First-principles data

PET-OMat-S (machine-learned potential) run on W2IrPt in P4/mmm finished: cell volume V = 61.52 Å³, number of formula units Z = 1
r2SCAN meta-GGA run on Hf6GaSb in No. 200 finished: unit-cell volume (8 atoms) = 166.2 Å³, volume per atom = 20.77 Å³
GGA-PBEsol run on δ-molybdenum mononitride in No. 186 finished: unit-cell volume (16 atoms) = 156.9 Å³
r2SCAN meta-GGA run on LiRu2Si2 in No. 139 finished: volume of the unit cell = 156.7 Å³, number of formula units Z = 2, volume per atom = 15.67 Å³
GGA-PBEsol run on Ba2CaSbBr2Cl in No. 123 finished: volume of the conventional unit cell = 270.1 Å³, number of formula units Z = 1
r²SCAN+rVV10 run on CaB2C2 in I4/mcm finished: cell volume = 209.4 Å³, number of atoms in the cell = 20, volume per atom = 10.47 Å³
r2SCAN meta-GGA run on Pd4CuIn5 in No. 156 finished: unit cell volume (10 atoms) = 187.0 Å³
rVV10 run on Pd2GeO6 in No. 12 finished: volume of the unit cell (18 atoms) = 210.8 Å³
vdW-DF2 run on ZrSn5O3 in P31m finished: cell volume V = 239.1 Å³, number of atoms in the cell = 9
DFT-LDA run on ordered ZnS0.2Te0.8 in No. 160 finished: unit cell volume (hexagonal axes) = 767.0 Å³, number of atoms in the cell = 30
GGA-PBEsol run on TiSnS4 in No. 82 finished: volume of the conventional unit cell = 305.2 Å³, number of formula units Z = 2
SCAN+rVV10 run on TaCuNi in No. 194 finished: unit-cell volume = 78.20 Å³, number of atoms in the cell = 6